First-principles data

| formula | symmetry | method | volume of the conventional unit cell (hexagonal axes) [Å³] | number of atoms in the cell | volume per atom [Å³] |
|---|---|---|---|---|---|
| Sc2TiLaO6 | R3 | PBEsol | 369.1 | 30 | 12.30 |